1. CrB-type NbB [Cmcm], +1% uniaxial strain along [010]: r2SCAN EPC constant λ 0.260, electron MFP at 300 K 15.48 nm
2. LaPb3 [Pm-3m], at 2 GPa: r2SCAN+D3(BJ) (remark: doubtful) Fermi-surface average of vF 5.649 10⁵ m/s
3. wurtzite MgSe [P6₃mc, No. 186], -1% equibiaxial strain in (0001): PBE calculated band gap 2.8 eV; vs observed: unstrained MgSe (zinc blende, F-43m): band gap = 4.05 eV (300 K)
4. BiTh₂AsN₂ [Amm2, No. 38]: r2SCAN+rVV10 enthalpy of formation -1.5 eV per atom